Formula & Space group & System & Theory & Remark & Result & observed \\
\hline
Rb₃SbBr₆ & Fm3̄m & pressurized to 1.5 GPa & DFT-PBEsol & - & volume per atom 39 Å3/atom & - \\
MgZrN2 & I41/amd & (001) surface & the study of adsorption in HSE06+D4 (starting from r2SCAN's structures) & at this coverage & H adsorption energy (HSE06+D4) 0.12 eV & - \\
C₁₄H₁₀N₂O₅ & P2₁ & - & r2SCAN+rVV10 & - & E_hull 314 meV per atom; energy of cohesion 5.24 eV per atom; ρ 1.62 g/cm3 & - \\
AgPd₂Ba₂ & C2/c & - & DFT-HSE06 & - & density of electronic states g(E) within roughly 0.2 eV on either side of the Fermi level 0.349 states/eV per atom & - \\
tetragonal yttrium phosphate & - & geometry: r2SCAN & r2SCAN with spin-orbit coupling & - & computed bandgap energy 6.6 eV & band gap = 8.1 eV \\
CdYKBr₆ & P3̄1c & - & r2SCAN+rVV10 & - & computed direct band gap 4.03 eV & - \\
AuMnO₃(100) surface & P2₁/m & 13.3 Å thick & r2SCAN+rVV10 & not the ground state & magnetic moment 0.7 Bohr magnetons per atom & - \\
alpha-quartz silica & - & pair made of a silicon vacancy and substitutional hafnium on the silicon site (VSi–HfSi) & DFT-r2SCAN & a lower state of Hf_Si–v_Si(+1) may be missing; Hf_Si–v_Si can rearrange into a lower defect & (+1/0) thermodynamic transition level above the valence band edge 0.24 eV & - \\
BiZn₂SbO₆ & R3̄ & substitutional selenium on the oxygen site (SeO), site fraction 1/18 & DFT-PBEsol & - & energy of substitution 2.6 eV & - \\
CrBi₆O₁₂ & R3̄ & - & r2SCAN shifted to the HSE06 gap & - & computed excess of the optical onset over the energy gap 0.34 eV; threshold energy for direct absorption of 10 per micrometer 1.53 eV; ideal solar conversion efficiency of a 0.5 micron thick PV cell without phonon-assisted absorption 22.8 % & - \\
Zr4In & Imma & - & DFT-r2SCAN & - & Drude plasma frequency 2.29 eV; rms Fermi velocity ⟨v_F²⟩^(1/2) 1.96 ×10⁵ m/s; resistivity–mean free path product (ρλ) 20.5 ×10⁻¹⁶ Ω m²; ħω_p,min 1.81 eV; maximum plasma frequency 2.51 eV; resistivity scaling figure of merit ρλ for the best axis 17.6 ×10⁻¹⁶ Ω m² & - \\
Al₂PtRhLa & P4/nmm & - & DFT-r2SCAN & - & mean net atomic charge of La from Bader analysis 1.61 e; mean net atomic charge of Rh from Bader analysis -1.92 e; mean net atomic charge of Pt from Bader analysis -3.19 e; mean net atomic charge of Al from Bader analysis 1.75 e & - \\
AlFe₃Ti₂ & P6₃/mmc & - & DFT-r2SCAN & - & EFG tensor eigenvalue Vzz for Ti -0.44 ×10²¹ V/m²; quadrupole asymmetry parameter for titanium 0.00; magnitude of the Ti quadrupole coupling constant 2.65 MHz; max. NQR freq. (Ti) 0.569 MHz; EFG tensor eigenvalue Vzz for Fe -5.78 ×10²¹ V/m²; quadrupole asymmetry parameter for iron 0.19 & - \\
CuHf₃Si₃ & C2/m & - & DFT-r2SCAN & - & D(EF) with spin-orbit interaction 0.33 per eV per atom; cohesive energy Ec including the spin-orbit interaction 5.89 eV per atom & - \\
DyCoIn5 & P4/mmm & - & DFT-r2SCAN & - & DOS(EF) 0.31 per eV per atom & - \\
CaPdB₂O₆ & R3̄ & - & DFT-r2SCAN & - & average frequency weighted by the Ca partial VDOS 214 cm-1; average frequency weighted by the Pd partial VDOS 271 cm-1; average frequency weighted by the B partial VDOS 879 cm-1; average frequency weighted by the O partial VDOS 522 cm-1 & - \\
Cr₂ZnSrO₈ & R3̄ & - & DFT-r2SCAN & - & average frequency weighted by the Sr partial VDOS 84 cm-1; average frequency weighted by the Zn partial VDOS 161 cm-1; average frequency weighted by the Cr partial VDOS 452 cm-1; average frequency weighted by the O partial VDOS 443 cm-1 & - \\
Co₂Y₂SiGe & Imma & - & PET-OMat-S (machine-learned potential) & - & isotropic shear modulus μ (Hill approximation) 52.61 GPa; VRH-averaged elastic modulus E 131.3 GPa; frequency of the highest optical mode at Γ in the computed cell 354.1 cm-1; ΔH_mix relative to YCoSi (P4/nmm) and YCoGe (P4/nmm) 1.405 meV per atom; Poisson's ratio νH in the Hill approximation 0.248; longitudinal acoustic velocity (polycrystalline average) 5.054 km s⁻¹ & - \\
Zn₂Au₅Pd₄ & P2/m & - & DFT-r2SCAN & - & EFG tensor eigenvalue Vzz for Zn 3.30 ×10²¹ V/m²; quadrupole asymmetry parameter for zinc 0.27; magnitude of the Zn quadrupole coupling constant 9.74 MHz; max. NQR freq. (Zn) 2.88 MHz & - \\
Zn₃PtCa₃ & P1̄ & substitutional copper on the zinc site (CuZn) (9-fold site), site fraction 1/12 & DFT-PBEsol & - & density of electronic states g(E) within roughly 0.4 eV on either side of the Fermi level 0.584 states/eV per atom & - \\
In₃Rh & Cmcm & - & MACE-MPA-0 (machine-learned potential) & - & isotropic shear modulus μ (Hill approximation) 27.81 GPa; VRH-averaged elastic modulus E 74.11 GPa; ΔE relative to P42/mnm 35.33 meV per atom; Poisson's ratio νH in the Hill approximation 0.332; longitudinal acoustic velocity (polycrystalline average) 3.549 km s⁻¹; aggregate shear-wave velocity VS 1.778 km s⁻¹ & - \\
NiCs₂BrCl₅ & I4mm & - & PET-OMat-S (machine-learned potential) & - & volume per atom 32 Å3/atom & - \\
thallium cobalt trichloride (TlCoCl₃) & P6₃/mmc & neutral thallium on the cobalt site (TlCo), calculated in a cell of 30 atoms & HISS & - & computed E_gap (HOMO-LUMO) 0.451 eV; net spin magnetic moment per cell 14 Bohr magnetons; highest spin moment of any atom 2.722 Bohr magnetons & - \\
Al₂GaIn₃As₆ & Cm & +2.4% biaxial strain parallel to (001) & r2SCANh & - & computed bandgap energy 1.0 eV & - \\